Computed values

Calculations on Cu5AgBe4 in P4mm with r2SCAN yield a unit cell volume (10 atoms) of 105.6 Å³.